{"formula": "InS₂Ta", "sg": "P-6m2", "xc": "DFT-PBE", "unit cell volume (4 atoms) [Å³]": 85.96}
{"formula": "O₂Si", "sg": "C222₁", "xc": "rigid-ion Morse (force field)", "unit cell volume [Å³]": 364.9, "number of atoms in the cell": 24}
{"formula": "Cl₆Fr₂In₃Tl", "sg": "Amm2", "xc": "r²SCAN+SOC", "remark": "doubtful: the cells may differ in a second way, such as a distortion that only some of them made, so their differences needn't come from the stated change", "unit cell volume [Å³]": 897.3, "number of atoms in the cell": 24}
{"formula": "GaPt", "sg": "C2", "xc": "DFT-PBEsol", "unit cell volume [Å³]": 67.32, "number of atoms in the cell": 4}
{"formula": "EuOs4Si2P2", "sg": "I4/mmm", "xc": "DFT-r2SCAN", "unit cell volume [Å³]": 266.4, "number of atoms in the cell": 18}
{"formula": "2H-Te₂V", "sg": "P6₃/mmc", "xc": "r²SCAN+rVV10", "unit cell volume (Z = 2) [Å³]": 157.1, "volume per atom [Å³]": 26.18}
{"formula": "Bi₅CsTi₃", "sg": "P6/mmm", "xc": "DFT-r2SCAN", "unit cell volume (Z = 1) [Å³]": 284.2}
{"formula": "CaPb2Se3", "sg": "I4/mmm", "xc": "DFT-HSE06", "unit cell volume (12 atoms) [Å³]": 341.7, "volume per atom [Å³]": 28.48}
{"formula": "Ba5Bi2OTe", "sg": "P4/mmm", "xc": "r²SCAN+rVV10", "unit cell volume (Z = 1) [Å³]": 349.5}
{"formula": "K₂S₅Sn₂", "sg": "C2/c", "xc": "DFT-r2SCAN", "unit cell volume (36 atoms) [Å³]": 967.0}
{"formula": "GaMn₄Ta₃", "sg": "P4/mmm", "xc": "DFT-r2SCAN", "unit cell volume (8 atoms) [Å³]": 116.4}
{"formula": "AlLa₂", "sg": "P4/mmm", "xc": "DFT-HSE06", "unit cell volume (Z = 2) [Å³]": 188.1}
{"formula": "PW", "sg": "P6₃/mmc", "xc": "DFT-PBEsol", "unit cell volume (4 atoms) [Å³]": 56.91}
{"formula": "Mo₂Ni", "sg": "Fm-3m", "xc": "PET-OMat-S (machine-learned potential)", "unit cell volume [Å³]": 189.2, "number of formula units Z": 4}
{"formula": "Ta₆Ti₂Zr", "sg": "C2/m", "xc": "DFT-r2SCAN", "unit cell volume (Z = 2) [Å³]": 329.7}
{"formula": "Ca₃Ga₂N₄", "sg": "C2/c", "xc": "DFT-r2SCAN", "unit cell volume [Å³]": 490.7, "number of atoms in the cell": 36}
{"formula": "Ca6HfS8", "sg": "Fm-3m", "xc": "DFT-r2SCAN", "unit cell volume [Å³]": 1442, "number of atoms in the cell": 60, "volume per atom [Å³]": 24.04}
{"formula": "UGa3", "sg": "Pm-3m", "xc": "DFT-r2SCAN", "unit cell volume (4 atoms) [Å³]": 77.08}
{"formula": "Cd₂HgS₆Zn₃", "sg": "P3m1", "xc": "DFT-PBEsol", "unit cell volume (Z = 1) [Å³]": 263.2}
{"formula": "CsCl-type GdZn", "xc": "SevenNet-l3i5 (machine-learned potential)", "unit cell volume [Å³]": 47.37, "number of formula units Z": 1}
{"formula": "AsBrHg₃S₄", "sg": "P6₃mc", "xc": "PBE+D3", "unit cell volume [Å³]": 447.5, "number of atoms in the cell": 18}
{"formula": "As₄Ba₂Fe₂OTi₂", "sg": "I4/mmm", "xc": "PET-MAD-S 1.6 (machine-learned potential)", "unit cell volume (Z = 2) [Å³]": 436.7}
{"formula": "wurtzite MgS", "sg": "P6₃mc", "xc": "DFT-PBEsol", "unit cell volume [Å³]": 90.04, "number of formula units Z": 2}
{"formula": "BiGaS₃", "sg": "P2₁/m", "xc": "DFT-HSE06", "unit cell volume (Z = 2) [Å³]": 243.3}